Simulation summary

Formula  Symmetry  Method  Nearest neighbours (Pb–N) [Å]
C15H12N6OPbS2  P-1  r2SCAN+rVV10  2.39